{"compound": "Mn2FeGe3", "space_group": "Cmmm, orthorhombic", "method": "r²SCAN", "r2SCAN-calculated adhesion work of the interface with (0001) sapphire [J/m2]": 1.73}